crystal & symmetry & functional & result \\
\hline
orthorhombic Zn$_3$RbSb$_3$ & Fmmm, orthorhombic & r²SCAN+rVV10 & unit-cell volume 1657 Å³; number of formula units Z 8 \\
trigonal ReW$_3$S$_4$Se$_4$ & P3m1, trigonal & rev-vdW-DF2 & unit-cell volume 231.2 Å³; number of formula units Z 1; volume per atom 19.27 Å³ \\
orthorhombic InPt$_4$La & Cmmm, orthorhombic & r2SCAN & unit-cell volume 234.7 Å³; number of atoms in the cell 12 \\
diamond-cubic germanium & - & PBE & unit-cell volume (8 atoms) 191.9 Å³ \\